HSE06 hybrid DFT gives an O dopant on a P site (O_P) in KSi2P3 (C2/c) (on the 8f position with (x, y, z) = (0.17, 0.06, 0.94)) a (1+/0) level relative to the valence band maximum of 1.64 eV and a (1+/0) level's depth below the conduction band minimum of 0.04 eV. perturbation theory (r2SCAN) predicts that Cs3NaS2 (P21/m) (temperature: 600, bands: hse06, carriers: electrons, doping: 19) has a high-frequency dielectric constant used as input to AMSET of 3.8. vdW-DF-C09 predicts that La2Te2S (R-3m) (remark: without LO-TO splitting) has a highest-frequency Γ mode without LO–TO splitting of 209 cm^-1. HSE06 hybrid DFT gives C7H7N3OS (P-1) a calculated minimum direct energy gap of 3.72 eV and a calculated Eg (with SOC) of 3.72 eV. r2SCAN+rVV10 gives C4H10BN3 (P21/c) a N 2p electron count per atom (filled states) of 3.1 and a normalized first moment of the occupied N 2p projected density of states about the VBM of -4.51 eV. r2SCAN+rVV10 with HSE06 band edges predicts that the S vacancy (V_S) in Sb2AsS2 (C2/m) (Wyckoff position 4i (0.4, 0, 0.07), at the chemical potential limit that most favours the defect) has a defect formation energy E^f for a mid-gap Fermi level of 0.88 eV. r2SCAN meta-GGA gives half-Heusler TbPtSb a highest longitudinal piezoelectric constant e of 0.38 C/m², a longitudinal piezoelectric d constant maximised over direction of 3.6 pC/N, a largest piezoelectric shear constant d of 6.3 pC/N, a magnitude of the hydrostatic piezoelectric coefficient dh of 0.0 pC/N, a longitudinal g_max of 21.0 mV m/N and a largest electromechanical coupling k_t² of 0.5 %. r2SCAN meta-GGA gives Ba2GaSn3 (Cm) (remark: metallic, and in good metals electrons carry most of the heat) a B/G of 1.48, a longitudinal wave speed cL of 3.54 km/s, a shear wave velocity of 2.11 km/s, a mean sound velocity vm of 2.34 km/s, a Debye temperature of 215 K and a minimum lattice contribution to the thermal conductivity of 0.41 W m-1 K-1. r2SCAN meta-GGA gives CaNi3Zn2 (P6/mmm) an ε′(633 nm) of -9.5 and an absorptive part ε2 of the complex permittivity for 633 nm light of 14. HSE06 hybrid DFT gives CaRhO6Br (P312) ((0001) in-plane biaxial strain of +1.2%) a lattice strain Δd/d0 of the (0001) planes of -1.069 %. r2SCAN meta-GGA predicts that RbGeH3 (P21/m) has an energy separation between the two highest valence bands of 0.67 eV. r2SCAN meta-GGA predicts that Ca3Rh (Pnma) has a main component Vzz of the EFG tensor at Rh of 3.95 ×10²¹ V/m² and a Rh-site field-gradient asymmetry parameter of 0.21.